Computed values

tetragonal MgBeSi2P4 (I-4) by r2SCAN+rVV10 => cell volume V 298.6 Å³, number of atoms in the cell 16
trigonal Sc2Ge2Te5 (P-3m1) by rev-vdW-DF2 => unit cell volume (9 atoms) 256.8 Å³, volume per atom 28.53 Å³